Calculated properties

Sn2GeSe3 (P3m1), (11-20) surface, 6.2 Å film by r2SCAN meta-GGA → surface ionisation energy 4.87 eV
KNaWO$_{2}$F$_{4}$ (P4/nmm) by HSE06 hybrid DFT → calculated E$_{gap}$ 4.07 eV
Sn(NH$_{3}$)$_{2}$F$_{4}$ (P2$_{1}$/c) by r²SCAN+rVV10 shifted to the HSE06 gap → n(0) 1.50, optical permittivity ε$_{opt}$ 2.26, 589 nm refractive index 1.51, long-wavelength Δn 0.005, Δn(589 nm) 0.005, Abbe number (ν$_{d}$) 79
Rb$_{5}$AgBi$_{2}$ (P6$_{3}$/mmc) by r²SCAN+rVV10 → V/N 45.8 Å3/atom